First-principles data

At the WC level, ordered ZnTe0.5Se0.5 in Pmc21, No. 26 shows a conventional cell volume (8 atoms) of 199.5 Å³.
At the HSE06+D3(BJ) level, C8H8I4 in P21/c shows a unit-cell volume (Z = 2) of 594.8 Å³.
According to GFN1-xTB (tight binding), SbB5P6 in Amm2 has a unit-cell volume (Z = 2) of 409.3 Å³.
At the MACE-MPA-0 (machine-learned potential) level, Zn2C (zinc carbide) in Fm-3m, No. 225 shows a unit cell volume of 144.3 Å³, a number of atoms in the cell of 12 and a volume per atom of 12.02 Å³.
At the r2SCAN level, CsTl2TaS4 in P-42c shows a cell volume of 507.0 Å³, a number of formula units Z of 2 and a volume per atom of 31.69 Å³.
At the r2SCAN level, Ge2ReO6 in P-31m, No. 162 shows a unit cell volume (Z = 1) of 88.74 Å³ and a volume per atom of 9.860 Å³.
According to r2SCAN, GaAlO3 (gallium aluminum oxide) in Pna21, No. 33 has a unit cell volume of 176.0 Å³, a number of formula units Z of 4 and a volume per atom of 8.800 Å³.
At the PET-OMat-S (machine-learned potential) level, the Cr-Ir compound Cr2Ir in Cmcm, No. 63 shows a cell volume of 154.0 Å³ and a number of atoms in the cell of 12.
At the MACE-MPA-0 (machine-learned potential) level, the La-Y-Ru-Pd compound LaYRuPd in F-43m, No. 216 shows a unit cell volume of 353.4 Å³, a number of formula units Z of 4 and a volume per atom of 22.09 Å³.
According to r2SCAN, NaCdSb (sodium cadmium antimonide) in F-43m, No. 216 has a unit cell volume (12 atoms) of 335.0 Å³.
At the r2SCAN level, NaLi2AcP2 (sodium lithium actinium phosphide) in P-3m1, No. 164 shows a cell volume V (Z = 1) of 121.9 Å³ and a volume per atom of 20.32 Å³.
According to MS1, KBaAgHfS4 in P-42c, No. 112 has a volume of the conventional unit cell of 453.2 Å³ and a number of atoms in the cell of 16.
According to r2SCAN+U, TiV3O8 (titanium vanadium oxide) in Cc, No. 9 has a unit cell volume (Z = 4) of 556.3 Å³.
At the LDA level, the Pt-Au compound PtAu in Pmma, No. 51 shows a unit-cell volume of 63.36 Å³, a number of atoms in the cell of 4 and a volume per atom of 15.84 Å³.
According to PBE, LuB (lutetium boride) in R-3m, No. 166 has a unit-cell volume (hexagonal axes) of 186.8 Å³ and a number of formula units Z of 6.
According to r2SCAN+rVV10, FrRbBr2 in R-3m has a unit cell volume (hexagonal axes, Z = 3) of 537.2 Å³.
According to PBEsol, CsCaP in P-62m has a unit cell volume of 282.8 Å³ and a number of formula units Z of 3.
At the PBEsol level, Ga4NP3 in P3m1 shows a cell volume (Z = 1) of 142.6 Å³.
At the MS2 level, CuAl3P2Te2 in P-4m2 shows a volume of the unit cell of 187.0 Å³, a number of atoms in the cell of 8 and a volume per atom of 23.37 Å³.
According to r2SCAN, Hf3Ni4Si4 (hafnium nickel silicide) in Immm, No. 71 has a unit cell volume of 303.6 Å³ and a number of formula units Z of 2.
At the r2SCAN+rVV10 level, W(N3)6 in P-3, No. 147 shows a conventional cell volume (38 atoms) of 541.1 Å³ and a volume per atom of 14.24 Å³.
According to PBEsol, NbTiSi2 (niobium titanium silicide) in Cmmm, No. 65 has a conventional cell volume of 119.1 Å³ and a number of atoms in the cell of 8.
According to PET-OMAD-S (machine-learned potential), ZrS2 (zirconium sulfide) in Fm-3m, No. 225 has a volume of the conventional unit cell of 235.3 Å³, a number of atoms in the cell of 12 and a volume per atom of 19.61 Å³.
According to r2SCAN, Sc2NiGa3 in Cm has a conventional cell volume (Z = 2) of 200.2 Å³ and a volume per atom of 16.68 Å³.
At the r2SCAN+rVV10 level, tetragonal LiNH2 shows a conventional cell volume (32 atoms) of 245.4 Å³.
At the PET-OMAD-S (machine-learned potential) level, SrScCuTe3 in Cmcm shows a unit-cell volume of 641.4 Å³ and a number of atoms in the cell of 24.
According to rVV10, C2H6Br5SeTa in Cmc21, No. 36 has a unit cell volume of 1176 Å³ and a number of atoms in the cell of 60.
At the r2SCAN+U+rVV10 level, LiVI4 in P-1 shows a volume of the unit cell (6 atoms) of 192.2 Å³.
According to r2SCANh, Cu16Si7As2Se23 in P1, No. 1 has a unit cell volume of 999.4 Å³ and a number of formula units Z of 1.
At the PET-MAD-S 1.6 (machine-learned potential) level, In3Ga3SbAs5 in Cm, No. 8 shows a unit-cell volume (24 atoms) of 638.2 Å³.
At the MACE-MPA-0 (machine-learned potential) level, AlIn3AsSb3 in Cm, No. 8 shows a unit-cell volume of 523.2 Å³ and a number of formula units Z of 2.
According to r2SCAN, BaNiS2 (barium nickel sulfide) in Cmcm, No. 63 has a cell volume of 361.8 Å³ and a number of formula units Z of 4.